Calculated properties

Task: estimate the r2SCAN+rVV10 result for Ca2La3Sb3 [P63/mcm, No. 193].
Answer: net magnetic moment μ 0.2 Bohr magnetons per atom

Task: estimate the r2SCAN+rVV10 result for P42/mnm TaO2(100) on Fm-3m Mg2Sn(111) (remark: this method failed a lab check: work of separation).
Answer: separation work 0.95 J/m2

Task: estimate the vdW-DF2 result for GaAl2NP2 [Imm2].
Answer: volume per atom 18 Å³/atom

Q: What does r2SCAN give for BaPdAg2 [Cmcm, No. 63]?
A: The unscreened Drude plasma energy is 3.48 eV, the smallest eigenvalue of the unscreened plasma frequency tensor is 2.85 eV, the Q_LSP (−ε′/ε″) at 633 nm is 0.32, the solar-weighted absorptance of an optically thick sample is 47 %, the visible light transmittance of a 10 nm film is 45 % and the hyperbolic bandwidth is 0.00 eV.

Task: estimate the r2SCAN result for SrAl4O7 [Pmn21].
Answer: B/G 1.27, vl 5.29 km/s, vt 3.28 km/s, Debye-averaged speed of sound 3.61 km/s, T_Debye 454 K and minimum lattice thermal conductivity κ_min 1.2 W/m-K

Task: estimate the r2SCAN+U+rVV10 result for CdI2-type MnI2 (at a temperature of 300 K).
Answer: median group velocity of heat-carrying phonons along the direction of lowest thermal conductivity 1.1 km/s and median lifetime of phonons carrying heat along the worst-conducting direction 24 ps

Task: estimate the r2SCAN result for Y2MgPd4Ge3 [P-4m2].
Answer: volume per atom 19 Å³/atom

Task: estimate the r2SCAN+rVV10 result for ordered Hg0.5Zn0.5Se [I-42d, No. 122].
Answer: closest Zn–Se contact distance 2.44 Å and closest Hg–Se contact distance 2.66 Å